Simulation summary

r2SCAN predicts that Mg₄RuIrSn₂ (P6̄m2, #187) has a 4d-projected electron count per Ru site in the occupied bands of 8.0, a barycentre of the filled part of the Ru 4d band referenced to the Fermi energy of -1.68 eV, a 5d-projected electron count per Ir site in the occupied bands of 8.5, a barycentre of the filled part of the Ir 5d band referenced to the Fermi energy of -2.60 eV, a 5s-projected electron count per Sn site in the occupied bands of 1.5 and a barycentre of the filled part of the Sn 5s band referenced to the Fermi energy of -7.90 eV.
r2SCAN predicts that CrNi₈Ir₂ (C2/m, #12) has a 3d-projected electron count per Cr site in the occupied bands of 5.0, a barycentre of the filled part of the Cr 3d band referenced to the Fermi energy of -2.57 eV, a 3d-projected electron count per Ni site in the occupied bands of 8.8, a barycentre of the filled part of the Ni 3d band referenced to the Fermi energy of -2.16 eV, a 5d-projected electron count per Ir site in the occupied bands of 8.0 and a barycentre of the filled part of the Ir 5d band referenced to the Fermi energy of -3.80 eV.
r2SCAN+rVV10 predicts that calcioaravaipaite (Ca₂PbAlF₉) has a 2p-projected electron count per F site in the occupied bands of 5.7 and a F 2p-band center vs. VBM (occupied states) of -2.26 eV.
r2SCAN predicts that Hf₃Zr₂In (Cmmm, #65) has a 5d-projected electron count per Hf site in the occupied bands of 3.0, a barycentre of the filled part of the Hf 5d band referenced to the Fermi energy of -1.49 eV, a 4d-projected electron count per Zr site in the occupied bands of 3.1, a barycentre of the filled part of the Zr 4d band referenced to the Fermi energy of -1.49 eV, a 5s-projected electron count per In site in the occupied bands of 1.1 and a barycentre of the filled part of the In 5s band referenced to the Fermi energy of -6.35 eV.
r2SCAN+U predicts that MnCrNbO₆ (P4₂nm, #102) has a 3d-projected electron count per Mn site in the occupied bands of 4.7, a Mn 3d-band center vs. VBM (occupied states) of -4.56 eV, a 3d-projected electron count per Cr site in the occupied bands of 4.0, a Cr 3d-band center vs. VBM (occupied states) of -2.22 eV, a 4d-projected electron count per Nb site in the occupied bands of 2.5 and a Nb 4d-band center vs. VBM (occupied states) of -4.58 eV.
r2SCAN predicts that Ca₂GdTaO₆ (Pc, #7) has a 2p-projected electron count per O site in the occupied bands of 5.1 and an O 2p-band center vs. VBM (occupied states) of -1.64 eV.
r2SCAN gives LaRhCuSn2 (P21/m) a 5d-projected electron count per La site in the occupied bands of 2.1, a barycentre of the filled part of the La 5d band referenced to the Fermi energy of -2.23 eV, a 4f-projected electron count per La site in the occupied bands of 0.2, a barycentre of the filled part of the La 4f band referenced to the Fermi energy of -1.52 eV, a 4d-projected electron count per Rh site in the occupied bands of 8.5 and a barycentre of the filled part of the Rh 4d band referenced to the Fermi energy of -2.36 eV.
r2SCAN+rVV10 predicts that C₂₂H₁₈N₂O₄ (P1̄, #2) has a 2p-projected electron count per C site in the occupied bands of 2.8, a C 2p-band center vs. VBM (occupied states) of -4.84 eV, a 1s-projected electron count per H site in the occupied bands of 0.7, a H 1s-band center vs. VBM (occupied states) of -5.89 eV, a 2p-projected electron count per O site in the occupied bands of 4.7 and an O 2p-band center vs. VBM (occupied states) of -3.58 eV.
r2SCAN gives Y₃RuPt₂InSn₂ (Amm2, #38) a 4d-projected electron count per Y site in the occupied bands of 2.0, a barycentre of the filled part of the Y 4d band referenced to the Fermi energy of -2.61 eV, a 4d-projected electron count per Ru site in the occupied bands of 7.6, a barycentre of the filled part of the Ru 4d band referenced to the Fermi energy of -1.78 eV, a 5d-projected electron count per Pt site in the occupied bands of 9.0 and a barycentre of the filled part of the Pt 5d band referenced to the Fermi energy of -3.43 eV.
r2SCAN gives HfZrTi₂N₄ (P2/m, #10) a 5d-projected electron count per Hf site in the occupied bands of 2.3, a barycentre of the filled part of the Hf 5d band referenced to the Fermi energy of -4.96 eV, a 4d-projected electron count per Zr site in the occupied bands of 2.4, a barycentre of the filled part of the Zr 4d band referenced to the Fermi energy of -4.59 eV, a 3d-projected electron count per Ti site in the occupied bands of 2.5 and a barycentre of the filled part of the Ti 3d band referenced to the Fermi energy of -3.67 eV.
r2SCAN gives La6In5Sn (Immm) a 5d-projected electron count per La site in the occupied bands of 2.2, a barycentre of the filled part of the La 5d band referenced to the Fermi energy of -1.91 eV, a 4f-projected electron count per La site in the occupied bands of 0.1, a barycentre of the filled part of the La 4f band referenced to the Fermi energy of -1.15 eV, a 5s-projected electron count per In site in the occupied bands of 1.2 and a barycentre of the filled part of the In 5s band referenced to the Fermi energy of -5.49 eV.
r2SCAN gives Mg4IrPtGe2 (P-6m2) a 4p-projected electron count per Ge site in the occupied bands of 3.5 and a barycentre of the filled part of the Ge 4p band referenced to the Fermi energy of -3.83 eV.
r2SCAN predicts that La₂Pt₃GaSn₄ (P4̄m2, #115) has a 5p-projected electron count per Sn site in the occupied bands of 2.7 and a barycentre of the filled part of the Sn 5p band referenced to the Fermi energy of -3.51 eV.
r2SCAN gives BaCu₅GaP₂ (P4/mmm, #123) a 5p-projected electron count per Ba site in the occupied bands of 6.0, a barycentre of the filled part of the Ba 5p band referenced to the Fermi energy of -13.88 eV, a 3d-projected electron count per Cu site in the occupied bands of 9.7, a barycentre of the filled part of the Cu 3d band referenced to the Fermi energy of -3.53 eV, a 4s-projected electron count per Ga site in the occupied bands of 1.4 and a barycentre of the filled part of the Ga 4s band referenced to the Fermi energy of -7.07 eV.
r2SCAN predicts that BaPd₂AgIn₄ (R3̄m, #166) has a 5s-projected electron count per In site in the occupied bands of 1.3, a barycentre of the filled part of the In 5s band referenced to the Fermi energy of -5.56 eV, a 5p-projected electron count per In site in the occupied bands of 2.2 and a barycentre of the filled part of the In 5p band referenced to the Fermi energy of -2.91 eV.
r2SCAN gives Fe₃Ni₄Pt (Pmma, #51) a 3d-projected electron count per Fe site in the occupied bands of 6.6, a barycentre of the filled part of the Fe 3d band referenced to the Fermi energy of -3.17 eV, a 3d-projected electron count per Ni site in the occupied bands of 8.8, a barycentre of the filled part of the Ni 3d band referenced to the Fermi energy of -2.22 eV, a 5d-projected electron count per Pt site in the occupied bands of 9.0 and a barycentre of the filled part of the Pt 5d band referenced to the Fermi energy of -4.27 eV.